ordered Cs$_{2}$PtSTe$_{0.5}$Se$_{0.5}$ (Cm) | r²SCAN | unit-cell volume 649.7 Å³ | number of atoms in the cell 20
PtAg$_{3}$ (P4/mmm) | GGA-PBEsol | unit cell volume (Z = 1) 64.42 Å³
HfZrCN (P3m1) | PET-MAD-S 1.6 (machine-learned potential) | volume of the unit cell (4 atoms) 49.08 Å³
Nb4Ni3Pt (Fmm2) | r²SCAN | conventional cell volume (Z = 4) 470.3 Å³
ZrNb$_{3}$C$_{2}$N$_{2}$ (P4/mmm) | r²SCAN | unit cell volume 90.89 Å³ | number of atoms in the cell 8 | volume per atom 11.36 Å³
FeB$_{2}$ (R$\bar{3}$m) | GGA-PBEsol | cell volume V (hexagonal axes) 133.2 Å³ | number of formula units Z 6
MgGeSSe (R3m) | GGA-PBEsol | conventional cell volume (hexagonal axes, Z = 3) 245.8 Å³
Ti8C2N (C2/m) | r²SCAN | volume of the conventional unit cell (22 atoms) 305.1 Å³
TiCo$_{3}$ (R$\bar{3}$m) | SevenNet-l3i5 (machine-learned potential) | conventional cell volume (hexagonal axes) 422.6 Å³ | number of formula units Z 9
AgZnPO$_{4}$ (I$\bar{4}$) | GGA-PBEsol | unit-cell volume (Z = 2) 196.4 Å³
Ga$_{2}$Al$_{2}$P$_{3}$Sb (Cmm2) | r²SCAN | unit cell volume 358.4 Å³ | number of formula units Z 2
Sr$_{2}$SnIrO$_{6}$ (C2/m) | GGA-PBEsol | unit cell volume 254.1 Å³ | number of atoms in the cell 20 | volume per atom 12.71 Å³
V$_{6}$RuOs (Pm$\bar{3}$) | r²SCAN | volume of the conventional unit cell 107.2 Å³ | number of formula units Z 1 | volume per atom 13.40 Å³
BP (R-3m) | MACE-MPA-0 (machine-learned potential) | unit-cell volume (hexagonal axes) 138.4 Å³ | number of atoms in the cell 12
Li3In2Bi2 (C2/m) | GGA-PBEsol | cell volume 323.6 Å³ | number of atoms in the cell 14
Rb$_{2}$KAgF$_{5}$ (C2/m) | r²SCAN | cell volume V 347.8 Å³ | number of formula units Z 2
KFe$_{2}$O$_{3}$ (Cm) | r2SCAN+U | unit cell volume (12 atoms) 143.2 Å³
LuZn$_{3}$InO$_{6}$ (R3m) | r²SCAN | conventional cell volume (hexagonal axes) 428.7 Å³ | number of atoms in the cell 33
TiV$_{5}$Ga$_{2}$ (P$\bar{4}$m2) | GGA-PBEsol | unit cell volume (Z = 1) 108.4 Å³
La3Cd2Hg (P-3m1) | r²SCAN | unit cell volume 180.3 Å³ | number of formula units Z 1 | volume per atom 30.06 Å³
VSnO$_{4}$ (Cmmm) | HISS | cell volume (12 atoms) 127.5 Å³
Lu$_{7}$Ir$_{2}$Te$_{2}$ (Imm2) | GGA-PBE | cell volume V 558.1 Å³ | number of formula units Z 2
CsAgH2 (P4/mmm) | r2SCAN+rVV10 | cell volume (4 atoms) 91.84 Å³
CsNdS$_{2}$ (R$\bar{3}$m) | GGA-PBEsol | unit cell volume (hexagonal axes, Z = 3) 356.5 Å³